We ran r²SCAN on Nb2Fe3Ru (R-3m) and found that its maximum ρλ over the transport axes is 25.7 ×10⁻¹⁶ Ω m².

We ran r2SCAN with HSE06 band edges on interstitial N (N_i) in Zn2VN3 (Cmc21, orthorhombic) and found that its ZPL position for hole capture by a center of charge 0 is 1.43 eV, its structural relaxation energy after a defect of charge 0 captures a hole is 0.62 eV, its peak photon energy emitted if hole capture by the 0 charge state is radiative is 0.81 eV and its PL FWHM (300 K, hole capture, initial charge 0) is 0.55 eV.

When electron carriers in Sr2CuGaO3S (P4/nmm, tetragonal) is calculated with r2SCAN+SOC, the thermopower at 300 K for a doping level of 1e+18 cm⁻³ is -346 μV K⁻¹, the thermopower at 300 K for a doping level of 1e+19 cm⁻³ is -163 μV K⁻¹ and the thermopower at 300 K for a doping level of 1e+20 cm⁻³ is -45 μV K⁻¹.

When BaMgF6 (C2/m, monoclinic) is calculated with r2SCAN shifted to the HSE06 gap, the computed blueshift of the absorption onset from the bandgap is 0.08 eV, the photon energy hν at the 10 per micron onset of direct absorption is 3.24 eV, the optical absorption coefficient for vertical transitions at a wavelength of 589 nm is 0.00 per μm and the ideal solar cell efficiency for a 0.5 μm thick absorber with direct absorption only is 3.0 %.

When Sc2SnSe4 (C2/m, monoclinic) is calculated with r2SCAN+rVV10, the hole effective mass at 12 degrees from the crystallographic a direction is 0.31 m_e, the hole effective mass at 12 degrees from the direction perpendicular to the ab plane is 0.82 m_e and the hole mass along the b-axis is 0.83 m_e.

When lead zirconium oxide (PbZrO3) (Pnma, orthorhombic) is calculated with r²SCAN, the hole mass along the b-axis is 0.80 m_e, the effective mass of holes in the c direction is 1.1 m_e and the hole eff. mass (a direction) is 1.1 m_e.

We ran GGA-PBEsol on Ba2ScNbO6 (Amm2, orthorhombic) (-1.5% (010) biaxial strain) and found that its V/N is 13.6 Å3/atom.

When In3GaSb4 (P-43m, cubic) is calculated with GW (G₀W₀@HSE06), the computed direct band gap is 0.39 eV, the quasiparticle weight at the valence band maximum is 0.76 and the Z(CBM) is 0.77.

When a substitutional S impurity at the O site (S_O) in Li4WO5 (P-1, triclinic) (site multiplicity 2, Wyckoff letter i, coordinates 0.17, 0.81, 0.57) is calculated with r2SCAN with HSE06 band edges (remark: further charges may be stable), the luminescence band width at 300 K for capture of an electron by the defect with charge +1 is 0.67 eV.

When Nb7InGa24 (P4/mmm, tetragonal) is calculated with r²SCAN, the V/N is 16.1 Å3/atom.

We ran r2SCAN+U on ZnCoF4 (P21/c, monoclinic) and found that its total magnetic moment per atom is 0.00 μ_B/atom.

We ran r2SCAN+rVV10 on BaCaCuSb2 (Cmc21, orthorhombic) and found that its formation enthalpy is -0.88 eV per atom.

When Sr6GaRu2O12 (C2/m, monoclinic) is calculated with r²SCAN, the √⟨u²⟩ per Cartesian component for Sr at 298 K is 0.080 Å, the √⟨u²⟩ per Cartesian component for Ga at 298 K is 0.061 Å, the √⟨u²⟩ per Cartesian component for Ru at 298 K is 0.054 Å and the √⟨u²⟩ per Cartesian component for O at 298 K is 0.094 Å.

When an Y vacancy defect (Vac_Y) in Y3ScO6 (Ia-3, cubic) (Δμ at the growth limit of lowest defect ΔHf) is calculated with r2SCAN with HSE06 band edges, the formation energy in the +3 charge state with the Fermi level at the valence band maximum is 3.11 eV, the formation energy in the +1 charge state with the Fermi level at the valence band maximum is 4.63 eV, the formation energy in the 0 charge state with the Fermi level at the valence band maximum is 5.75 eV, the formation energy in the -2 charge state with the Fermi level at the valence band maximum is 8.88 eV and the formation energy in the -3 charge state with the Fermi level at the valence band maximum is 10.85 eV.

When TiCd (P4/nmm) (face: (0 0 1)) is calculated with GGA-PBEsol, the weighted surface energy of the Wulff shape is 1.39 J/m^2, the area fraction of the dominant facet family in the Wulff shape is 24 %, the equilibrium morphology flatness is 1.32, the elongation of the equilibrium morphology is 1, the Wulff crystal sphericity is 0.94 and the energy of formation of a 5 nm nanocrystal is 0.117 eV per atom.

We ran r²SCAN on ZrNi2Ga5 (I4/mmm) and found that its zirconium electric field gradient (Vzz) is -0.35 ×10²¹ V/m², its zirconium electric field gradient (EFG) asymmetry parameter is 0.00, its absolute value of eQV_zz/h at the zirconium nucleus is 1.48 MHz, its highest Zr NQR frequency is 0.445 MHz, its nickel electric field gradient (Vzz) is -0.24 ×10²¹ V/m² and its nickel electric field gradient (EFG) asymmetry parameter is 0.00.